DFT results

compound & symmetry & case & theory & remark & result \\
\hline
Sr3AlO & Pm-3m & - & PET-OMAD-S (machine-learned potential) & - & lowest q = 0 optical phonon frequency ν_opt (minus sign if imaginary) 81.23 cm-1; average linear CTE at room temperature 15.54 ppm/K; Grüneisen parameter at room temperature 1.310; constant-pressure heat capacity (Cp) at room temperature 120.60 J/(mol K); S(298.15 K) 186.55 J/(mol K) \\
Sr2Pd4AuSn3 & P-4m2 & - & r2SCAN meta-GGA & - & E_above_hull 34 meV/atom; crystal binding energy relative to isolated atoms 4.01 eV per atom; DOS at the Fermi level 0.45 per eV per atom; γ_bare 10.7 mJ/(mol K²); theoretical density 8.40 g/cc; formation energy with SOC -0.691 eV per atom \\
Sc3ZrPt4 & I4/mmm & - & r2SCAN meta-GGA & - & E_above_hull 72 meV/atom; crystal binding energy relative to isolated atoms 6.28 eV per atom; DOS at the Fermi level 0.69 per eV per atom; γ_bare 13.04 mJ/(mol K²); theoretical density 11.59 g/cc; formation energy with SOC -1.198 eV per atom \\
SrNiO3 & Pnma & - & PBEsol+DMFT & - & γ 1.245 mJ/(mol K²) \\
VS3 & P-1 & +4.5% shear strain between [100] and [010] & PBEsol+DMFT & - & γ 16.048 mJ/(mol K²) \\
Co8Ag & I4/mmm & - & PBEsol+DMFT & - & γ 402.93 mJ/(mol K²) \\
wurtz-stannite Li2CdSnS4 & - & - & r2SCAN meta-GGA & - & 50 K vibrational entropy 29.6 J/(mol K); 100 K vibrational entropy 78.4 J/(mol K); 200 K vibrational entropy 165.6 J/(mol K); 298 K vibrational entropy 232.8 J/(mol K); 600 K vibrational entropy 363.2 J/(mol K); 1000 K vibrational entropy 463.2 J/(mol K) \\
amorphous germanium-antimony-selenium (35 at.% Ge, 14 at.% Sb and 51 at.% Se) & - & - & r2SCAN+rVV10 & a learned potential made the glass & vibrational entropy S_vib at room temperature 4.98 k_B per atom; zero-point energy per atom 25.3 meV/atom \\